Calculated properties

Crystal	Symmetry	Case	Method	Remark	Result	expt.
3R-CuAlO2	-	self-trapped electron	r2SCAN	no self-trapped carrier was found	self-trapping energy EST 0.00 eV	-
Co3NiAs4	Pm	-	r2SCAN	-	magnetic moment on the nickel atom 0.10 μ_B	-
monoclinic Ba2GeS5	Cm	-	r²SCAN and r²SCAN+rVV10	-	max. EO coefficient rij 7.83 pm/V; maximum n³r 87.1 pm/V; maximum electro-optic figure of merit n³r/ε (ε along the field) 6.38 pm/V	-
monoclinic C20H22O6	C2	-	r²SCAN+rVV10	-	elastic modulus c44 7.2 GPa; elastic modulus c55 6.0 GPa; elastic modulus c66 9.1 GPa; elastic modulus c15 0.3 GPa; elastic modulus c25 -0.7 GPa; elastic modulus c35 1.9 GPa	-
BaCaGe4	Immm	-	r2SCAN	-	R at λ = 450 nm 46 %; R at λ = 550 nm 39 %; R at λ = 633 nm 37 %; R at λ = 650 nm 37 %	-
2H-LiTaS2	P6_3/mmc	-	HSE06	-	calculated lowest direct bandgap 2.13 eV	-
cubic BaSi2 (barium silicide)	P4_332	-	r²SCAN + SOC	The undoped crystal's own electrons and holes change the coefficient by 10 μV/K or more up to 10¹⁸ per cm³ at 300 K, up to 10²⁰ at 600 K and up to 10²⁰ at 900 K, and the second set's often at heavier doping and lower temperature too. Those values hang on the gap, and on giving electrons and holes the same relaxation time. r2SCAN usually makes a gap too narrow. HSE06 gives these bands a gap of 0.36 eV	electrical conductivity per relaxation time σ/τ of the undoped material at room temperature 0.21 ×10¹⁸ per Ω m s; electrical conductivity per relaxation time σ/τ of the undoped material at 600 K 2.9 ×10¹⁸ per Ω m s; electrical conductivity per relaxation time σ/τ of the undoped material at 900 K 8.2 ×10¹⁸ per Ω m s	-
tetragonal CsAgOsO4 (cesium silver osmium oxide)	I-4	in the CsNaOsO4 lattice	PBEsol	doubtful	mean high-frequency relative permittivity 4.004; orientationally averaged refractive index in the long-wavelength limit 2.001	-
Ru2AgGe	P-1	-	r2SCAN	-	ΔEf -0.04 eV atom⁻¹	-
amorphous Al72Si28 oxide	-	-	r²SCAN+rVV10	a learned potential made the glass	mass density 2.94 g/cc	-
Rh2VAl	Fm-3m	-	MVS	-	electronic DOS in a window of about ±0.2 eV centered on the Fermi energy 1.203 states/eV per atom; mean magnitude of the group velocity on the Fermi surface 1.810 10⁵ m/s; spin polarisation near the Fermi level 82.04 %; largest atomic spin magnetic moment 1.397 μ_B	-
orthorhombic Ca2Co2RhIr2B4	Fmmm	-	r2SCAN	-	ΔEf -0.51 eV atom⁻¹	-
tetragonal Ca2Pt4ZnSn3 intermetallic	P-4m2	-	r2SCAN	-	real part of the relative permittivity at 633 nm -9.4; optical dielectric constant (imaginary part, 633 nm) 9.7	-
cubic Cd3BeSe4 (cadmium beryllium selenide)	P-43m	-	r²SCAN+rVV10	without LO-TO splitting	highest phonon wavenumber at q = 0 (without LO–TO splitting) 425 cm⁻¹	-
monoclinic Ca3Ni2In3 intermetallic	C2/m	-	r2SCAN	-	ε2^inter(3 eV) 8.4; ε2^inter(5 eV) 3.8	-
tetragonal Hf2FeSi (hafnium iron silicide)	I-4m2	-	MACE-MPA-0 (machine-learned potential)	-	ΔEf -0.57 eV atom⁻¹	-
Bi2O3	R-3c	-	DD-r²SCANH with spin-orbit coupling	-	calculated Eg 3.34 eV	Bi2O3 (P21/c): band gap 2.8 eV (approximate)
orthorhombic Hf3C (hafnium carbide)	Immm	-	PBEsol	-	min. optical phonon freq. at Γ (imag. as negative) 108.8 cm⁻¹	-
orthorhombic Ag4Cl2IBr	Fmm2	-	r²SCAN0	-	calculated Eg 3.44 eV	-
monoclinic KCu3Te2 (potassium copper telluride)	C2/m	-	r²SCAN shifted to the HSE06 gap	-	static refractive index n(0) 2.84; ε_inf 8.04; n(589 nm) 3.19; optical anisotropy Δn in the long-wavelength limit 0.204; Δn(589 nm) 0.177; direct absorption onset at α = 1 μm⁻¹ 1.47 eV	-
AlF3 (01-12) [R-3c]/CaO (100) [Fm-3m] heterointerface	-	-	r²SCAN+rVV10 with HSE06 band edges	-	VBM of AlF3 relative to CaO -8.37 eV; CBM of AlF3 relative to CaO -2.94 eV	-
monoclinic LiGaSeS	Cc	-	r2SCAN	-	Li-site Vzz 0.08 ×10²¹ V/m²; EFG asymmetry parameter η at the Li site 0.25; size of the Li NMR quadrupolar coupling CQ 0.077 MHz; highest ν_NQR(Li) 0.039 MHz; Ga-site Vzz 0.58 ×10²¹ V/m²; EFG asymmetry parameter η at the Ga site 0.60	-
orthorhombic Hf2Co3Ni4 intermetallic	Fmmm	-	r2SCAN	-	shortest Co–Co distance 2.28 angstrom; shortest Ni–Ni distance 2.34 angstrom; Hf–Ni nearest-neighbor distance 2.68 angstrom	-
trigonal K3Mg2PdF9 (potassium magnesium palladium fluoride)	P-3m1	-	r²SCAN shifted to the HSE06 gap	-	direct absorption onset at α = 1 μm⁻¹ 4.28 eV; calculated blueshift of the absorption onset from the bandgap 0.07 eV; direct absorption onset at α = 10 μm⁻¹ 6.81 eV; coefficient of direct absorption for 589 nm light 0.00 per μm; ideal solar cell efficiency η (thickness L = 0.5 μm, direct absorption) 0.0 %	-